r²SCAN+rVV10 run on RuZnB (Fddd) finished: formation energy = -0.1 eV atom⁻¹
r²SCAN+U run on Rb2NaVOF5 (I4mm) finished: dNN(V–O) = 1.64 Å, dNN(V–F) = 1.95 Å, dNN(Na–F) = 2.27 Å, dNN(Rb–F) = 2.93 Å
r2SCAN run on Lu2Ru2O7 (Fd-3m) finished: mean Bader basin volume V_Bader of Lu = 11.6 Å³, mean Bader basin volume V_Bader of Ru = 11.0 Å³, mean Bader basin volume V_Bader of O = 11.7 Å³
r²SCAN+rVV10 run on K2AgEuCl6 (R-3m) finished: resistivity–mean free path product along the worst axis = 126 ×10⁻¹⁶ Ω m², spin polarization P of the electric current = 100 %
r2SCAN run on La2ZrRh4Sb3 (P-4m2) finished: number of electrons in occupied 5d states per La atom = 2.1, La 5d-band center vs. EF (occupied states) = -2.35 eV, number of electrons in occupied 4f states per La atom = 0.2, La 4f-band center vs. EF (occupied states) = -1.80 eV, number of electrons in occupied 4d states per Zr atom = 3.0, Zr 4d-band center vs. EF (occupied states) = -2.43 eV
r2SCAN run on RhGa2 (Fm-3m), on the lattice of RhSn2 finished: incompressibility = 19 GPa
r²SCAN+U run on Pb2MgNpO6 (C2/m) finished: magnitude of the Np spin magnetic moment with spin-orbit coupling = 0.91 Bohr magnetons
r²SCAN+SOC run on clinopyroxene zinc metasilicate (C2/c), holes finished: largest ratio of power factor to scattering time at 300 K = 11 ×10¹⁰ W/(m K² s), largest ratio of power factor to scattering time at 600 K = 16 ×10¹⁰ W/(m K² s), largest ratio of power factor to scattering time at 900 K = 17 ×10¹⁰ W/(m K² s)
r2SCAN run on Rb3Pa2UN6 (C2/m) finished: total magnetic moment per atom = 0.1 Bohr magnetons per atom
r2SCAN run on Hf2CrZn (P4/mmm) finished: real part of the dielectric constant at a wavelength of 633 nm = 8.5, imaginary dielectric function ε2(633 nm) = 22
r2SCAN run on Ba3RhSe5 (C2/m) finished: volume = 31 Å³ per atom
GW (G₀W₀@r²SCAN) run on ZnTeO4 (P2/c) finished: calculated minimum direct band gap = 3.51 eV, quasi-particle pole strength at the valence band top = 0.77, quasi-particle pole strength at the conduction band bottom = 0.82, calculated fundamental gap including spin–orbit effects = 3.17 eV, calculated smallest same-k valence-to-conduction gap with SOC = 3.51 eV